1. Ta3YN6(201) surface in P2_1/m, no. 11: r²SCAN surface energy 1.13 J/m²
2. InScS3(110) surface in I4_1/amd, no. 141: r²SCAN surface energy 0.44 J/m²
3. RhNiB(012) surface in Pnma, no. 62, treated as non-magnetic: r²SCAN surface energy 2.35 J/m²
4. defect chalcopyrite Ga2ZnS4(100) surface in I-4, no. 82: r2SCAN+rVV10 surface energy 0.77 J/m²
5. Ga2SrS4(131) surface in Fddd, no. 70: r2SCAN+rVV10 surface energy 0.65 J/m²
6. YbIn3 in Pm-3m, (221) surface: r²SCAN surface energy 0.86 J/m²
7. CdNd2Ge2(110) surface in P4/mbm, no. 127, top layer a half-occupied layer of Cd, then Nd: r²SCAN surface energy 1.14 J/m²
8. Na5Ca3Pd in P-62m, (21-30) surface: r²SCAN surface energy 0.29 J/m²
9. Li5YS4 in P2/m, (001) surface: r²SCAN surface energy 0.38 J/m²
10. Zr2HfN4(100) surface in Pnma, no. 62: r²SCAN surface energy 1.44 J/m²
11. TaNb12In3 in Pmmm, (212) surface: r²SCAN surface energy 2.17 J/m²
12. GaNi4La(10-11) surface in P-6m2, no. 187, treated as non-magnetic: r²SCAN surface energy 1.66 J/m²